compound  symmetry  theory  intrinsic Seebeck coefficient along the a axis at 900 K [μV/K]  thermoelectric power of the undoped crystal parallel to the c axis at 600 K [μV/K]  thermoelectric power of the undoped crystal parallel to the c axis at 900 K [μV/K]
trigonal MgBe2P2  P-3m1  HSE06+SOC  -84  -835  -592